{"compound": "ScPd3(100)/ZnIn2Se4(100)", "method": "r2SCAN+rVV10 with HSE06 band edges", "remark": "this method failed a lab check: a barrier's change between two metals on one substrate", "Ec − EF at the interface [eV]": 0.744, "EF − Ev at the interface [eV]": 1.07}
{"compound": "Ta3NbGa2B2", "space_group": "P3m1, No. 156", "method": "DFT (r2SCAN)", "position of the reflectivity dip [nm]": 460, "R_min at the reflectivity dip [%]": 43}
{"compound": "SrSnS2(110) surface", "space_group": "Pmn2_1, No. 31", "system": "11.7 Å film", "method": "optB86b-vdW", "remark": "doubtful: it includes the strain energy of another functional's geometry", "surface energy [J/m²]": 0.89}
{"compound": "lanthanum disilicate", "space_group": "P1, No. 1", "system": "electrons in the conduction band", "method": "r2SCAN + spin-orbit coupling", "remark": "The electrons are so heavy that they may hop rather than move in bands, which the calculation assumes", "S (900 K, doping 1e+18 cm⁻³) [uV/K]": -800, "S (900 K, doping 1e+19 cm⁻³) [uV/K]": -602, "S (900 K, doping 1e+20 cm⁻³) [uV/K]": -404, "S (900 K, doping 1e+21 cm⁻³) [uV/K]": -204}
{"compound": "Nb9VO25", "space_group": "I-4", "method": "DFT (r2SCAN)", "⟨q_Bader⟩(Nb) [e]": 2.91, "⟨q_Bader⟩(V) [e]": 2.31, "⟨q_Bader⟩(O) [e]": -1.14}
{"compound": "BiCuZrS4", "space_group": "Imma, No. 74", "system": "at 300 K", "method": "DFT (r2SCAN)", "κL,a [W/(m·K)]": 2.5, "κL,b [W/(m·K)]": 2.1, "κph ∥ c [W/(m·K)]": 2.4}
{"compound": "SmTeI", "space_group": "Pmmn, No. 59", "method": "r2SCAN+rVV10", "remark": "4f levels left out", "E_above_hull [meV per atom]": 25, "theoretical density [g/cm3]": 5.65, "heat of formation with spin-orbit effects included [eV per atom]": -1.639}
{"compound": "Mn6Ga2C", "space_group": "Fm-3m, No. 225", "method": "DFT (r2SCAN)", "fully quasi-harmonic mean linear thermal expansivity at T = 300 K computed with r2SCAN [×10⁻⁶ K⁻¹]": 13.3, "r²SCAN fraction of the positive part of CTE(300 K) compensated by modes with γi < 0 [%]": 0.00}
{"compound": "BaCaPdSi3", "space_group": "Fmmm, No. 69", "method": "DFT (r2SCAN)", "real part ε1 of the complex permittivity for 633 nm light": 1.7, "imaginary part of the dielectric function at 633 nm": 11}
{"compound": "Hg3Zn2S2Te3", "space_group": "Imm2, No. 44", "method": "DFT-LDA", "ΔEf [eV per atom]": -0.33}
{"compound": "CaPt3", "space_group": "R-3m, No. 166", "method": "DFT (r2SCAN)", "absorptive part of the interband relative permittivity at 0.5 eV": 71, "absorptive part of the interband relative permittivity at 0.75 eV": 59, "absorptive part of the interband relative permittivity at 1 eV": 56, "absorptive part of the interband relative permittivity at 1.25 eV": 43, "absorptive part of the interband relative permittivity at 1.5 eV": 35, "absorptive part of the interband relative permittivity at 2 eV": 22}
{"compound": "TlAcSe2", "space_group": "R-3m, No. 166", "method": "r2SCAN+rVV10 shifted to the HSE06 gap", "RI at 589 nm (polarization ⊥ c)": 2.83, "refractive index n in the crystallographic c direction at λ = 589 nm": 2.81}